Calculated properties

formula, theory, valence offset (film less substrate) [eV], conduction offset (film less substrate) [eV]
P-3m1 BaMg2Sb2 (10-11)/Imm2 SrSi6N8 (100) heterojunction, r2SCAN+rVV10 with HSE06 band edges, 1.88, -1.40
R-3c Ga2O3 (0001)/Fm-3m Na2Te (111) heterojunction, r2SCAN+rVV10 with HSE06 band edges, -1.25, 0.66